Calculated properties

rubidium silver magnesium bromide (Rb2Ag2MgBr6) in No. 12
functional: r2SCAN+rVV10 shifted to the HSE06 gap
n_∞: 1.84
high-frequency dielectric constant: 3.38
optical constant n at 589 nm: 1.89
Δn(λ → ∞): 0.087
double refraction for 589 nm light: 0.098
Abbe's number: 23

Sr2Pt4SnBi3 intermetallic in No. 115
functional: r2SCAN+rVV10
imaginary dielectric function ε_2 (interband only) at 3 eV: 8.7
imaginary dielectric function ε_2 (interband only) at 5 eV: 7.9

cubic ZrO2 (111)/InI (001) stack
functional: r2SCAN+rVV10
interface separation energy: 0.433 J/m²
shortest distance across the interface: 2.32 angstrom
interface dipole potential: -0.243 eV

yttrium oxide hydroxide nitrate in No. 4
functional: r2SCAN meta-GGA
stiffness coefficient c46: 2.1 GPa